Calculated properties

## tetragonal Ga$_2$MoO$_6$ (space group P4$_2$/mnm)
r²SCANh results
unit cell volume (Z = 2): 183.8 Å³

## orthorhombic CsLiSO$_4$ (space group Pnma)
HSEsol results
unit cell volume (28 atoms): 443.8 Å³